Simulation summary

monoclinic Pb2As3O6Br (No. 11) by r2SCAN meta-GGA -> computed least direct gap 3.73 eV, computed band gap with spin-orbit coupling 3.41 eV
trigonal Sr3P2 (tristrontium diphosphide) (No. 164) by r²SCAN+rVV10 -> bulk over shear modulus 2.09, longitudinal sound speed 4.07 km/s, transverse sound speed 2.20 km/s, mean sound speed 2.46 km/s, Debye temperature 235 K, minimum lattice thermal conductivity 0.48 W/(m K)
(10-12)-oriented trigonal NiIrF6 surface (No. 163), terminated by 2 F over 2 F by r2SCAN meta-GGA -> surface energy 0.61 J/m²
skutterudite iridium triphosphide (No. 204) by HSE06 + SOC -> undoped Seebeck coefficient (600 K) 408 μV/K, undoped Seebeck coefficient (900 K) 276 μV/K
orthorhombic In2CuAu (No. 38) by PET-MAD-S 1.6 (machine-learned potential) (remark: doubtful: it relaxed to a cell whose proportions differ from the given one's by over 8%) -> lowest optical phonon at the zone centre (negative if imaginary) 55.71 cm⁻¹
tetragonal Pb4ZrTi3O12 (PZT 25/75) (No. 107), aluminum-for-titanium substitution, site 4b at 0 0.5 0.27 by r²SCAN with HSE06 band edges (remark: further charges may be stable) -> zero phonon line (electron capture at charge 0) 3.05 eV, relaxation energy (electron capture at charge 0) 0.98 eV, mean phonon energy (electron capture at charge 0) 42 meV, lower bound on the Huang Rhys factor (electron capture at charge 0) 23.1, classical barrier to nonradiative capture (electron capture at charge 0) 1.10 eV, emission peak if radiative (electron capture at charge 0) 2.08 eV
Ba6CaNi2W3O18 (P-3m1) by r2SCAN meta-GGA -> shear modulus 60 GPa, Young's modulus 154 GPa
(001)-oriented monoclinic manganese metagermanate surface, 5.2 Å film by HSE06 hybrid DFT (remark: not the ground state) -> surface ionization energy 6.18 eV